{"formula": "B3AlN4", "sg": "P3m1", "xc": "GGA-PBEsol", "remark": "without LO-TO splitting", "highest optical phonon frequency at Γ [cm-1]": 1204}
{"formula": "ThTi2O6", "sg": "C2/m", "xc": "HSE", "calculated E_g^dir [eV]": 4.95}
{"formula": "TlNbI6", "sg": "R-3", "xc": "derived from perturbation theory for the dielectric response (r2SCAN)", "largest principal refractive index": 3.32, "largest principal Born effective charge of Nb [e]": 10.20}
{"formula": "VZrTiN3", "sg": "I4mm", "xc": "GGA-PBE", "DOS within ~0.2 eV of E_F [states/eV per atom]": 0.553}
{"formula": "TiTaC", "sg": "P3m1", "xc": "PET-OMat-S (machine-learned potential)", "ΔH_f [eV per atom]": -0.64}
{"formula": "BaRuSbF", "sg": "P4/nmm", "xc": "r²SCAN", "atomic volume [Å³ per atom]": 22.9}
{"formula": "Hf2Ga", "sg": "I4/mcm", "xc": "PET-OMAD-S (machine-learned potential)", "ΔH_f [eV per atom]": -0.45}
{"formula": "SrSnS2", "sg": "P21/c", "xc": "DD-RSH-CAM with spin-orbit coupling", "calculated E_gap [eV]": 1.98}